Task: estimate the PET-OMAD-S (machine-learned potential) result for tetragonal strontium diazenide (SrN₂) (#139).
Answer: unit cell volume 88.33 Å³ and number of formula units Z 2

Task: estimate the PBE result for cubic BTO (#221).
Answer: unit cell volume (Z = 1) 65.04 Å³

Q: What does r2SCAN give for hexagonal Ba₂AgCuAs₂ (#187)?
A: The unit cell volume is 159.7 Å³, the number of formula units Z is 1 and the volume per atom is 26.62 Å³.

Task: estimate the PBEsol result for trigonal Ga₂NP (#156).
Answer: unit cell volume 185.5 Å³ and number of formula units Z 3

Task: estimate the vdW-DF2 result for cubic BePb₃S₄ (#215).
Answer: unit cell volume (8 atoms) 247.7 Å³

Q: What does r2SCAN give for monoclinic Ba₂SrMoO₆ (#14)?
A: The unit cell volume (Z = 2) is 315.6 Å³.

Task: estimate the r2SCAN+U result for triclinic TiNb₂O₄ (#1).
Answer: unit cell volume (21 atoms) 273.2 Å³

Q: What does PBE give for rhombohedral Li₃InGa (#160)?
A: The unit cell volume (hexagonal axes, 15 atoms) is 259.8 Å³.

Q: What does N12 give for trigonal SnGe₆Si (#156)?
A: The unit cell volume is 189.9 Å³, the number of formula units Z is 1 and the volume per atom is 23.74 Å³.

Q: What does PBEsol give for monoclinic AgCdInS₃ (#8)?
A: The unit cell volume (12 atoms) is 290.1 Å³.

Task: estimate the r2SCAN+rVV10 result for WBi (Cmce).
Answer: unit cell volume 3123 Å³, number of atoms in the cell 128 and volume per atom 24.40 Å³

Task: estimate the HSE06 result for scheelite-type PbWO4 (I41/a).
Answer: unit cell volume 366.8 Å³ and number of atoms in the cell 24

Q: What does r2SCAN give for tetragonal ScTi₂Cu₄ (#139)?
A: The unit cell volume is 201.6 Å³ and the number of atoms in the cell is 14.

Q: What does r2SCAN give for cubic VCo (#221)?
A: The unit cell volume is 24.16 Å³, the number of atoms in the cell is 2 and the volume per atom is 12.08 Å³.

Q: What does r2SCAN give for orthorhombic Hf₃Cu₄Si₄ (#71)?
A: The unit cell volume (22 atoms) is 326.0 Å³ and the volume per atom is 14.82 Å³.

Task: estimate the r2SCAN result for La3GaO6 (Cmc21).
Answer: unit cell volume 632.4 Å³ and number of formula units Z 4